Ag2RuW in Cmcm, keeping the WRuIr2 lattice
functional: r2SCAN
density of states within about 0.2 eV of the Fermi level: 0.697 states/eV per atom

Ti4Rb2H3F21 in P-1
functional: r²SCAN shifted to the HSE06 gap
refractive index at long wavelengths: 1.48
electronic permittivity: 2.19
refractive index at 589 nm: 1.49
birefringence at long wavelengths: 0.015
birefringence at 589 nm: 0.016
Abbe number: 51